DFT results

## AgCu2Sn3S8 (R-3m)
r2SCAN results
cell volume V (hexagonal axes): 904.6 Å³
number of atoms in the cell: 42
volume per atom: 21.54 Å³

## wurtzite BAs
LAK results
cell volume V (4 atoms): 56.30 Å³
volume per atom: 14.07 Å³

## LaSc2Al2 (P4/mbm)
PBEsol results
cell volume V (Z = 2): 222.8 Å³

## Y6PdBi2 (P-62m)
r2SCAN results
cell volume V: 257.3 Å³
number of formula units Z: 1

## SrBaNI (R3m)
revTPSS results
cell volume V (hexagonal axes): 354.7 Å³
number of formula units Z: 3

## K3RbFr2H6 (Cm)
r2SCAN results
cell volume V: 650.2 Å³
number of formula units Z: 2

## K2SeBr6 (Fm-3m)
r²SCAN+rVV10 results
cell volume V (36 atoms): 1111 Å³

## VLi3Se4 (P-43m)
r²SCAN+rVV10 results
cell volume V: 225.4 Å³
number of formula units Z: 1
volume per atom: 28.18 Å³

## VMo3S8 (Imm2)
GFN1-xTB (tight binding) results
remark: doubtful: it relaxed to a cell whose proportions differ from the given one's by over 8%
cell volume V (24 atoms): 412.0 Å³
volume per atom: 17.17 Å³

## GaInAg2 (P4/mmm)
SevenNet-l3i5 (machine-learned potential) results
cell volume V: 78.08 Å³
number of formula units Z: 1
volume per atom: 19.52 Å³

## NaB5C (I4/mmm)
r2SCAN results
cell volume V: 267.4 Å³
number of formula units Z: 4

## Ta4Li2O11 (R-3c)
r2SCAN results
cell volume V (hexagonal axes, 102 atoms): 1225 Å³
volume per atom: 12.01 Å³

## ZrSrSiO5 (C2/c)
r2SCAN results
cell volume V (Z = 4): 432.3 Å³
volume per atom: 13.51 Å³

## NbFeCaSrO6 (C2/c)
r²SCANh results
cell volume V: 964.0 Å³
number of formula units Z: 8

## Ag5Mg3 (P4/mmm)
r2SCAN results
cell volume V: 142.0 Å³
number of formula units Z: 1

## Cu2Lu (I4/mmm)
r2SCAN results
cell volume V (Z = 2): 98.04 Å³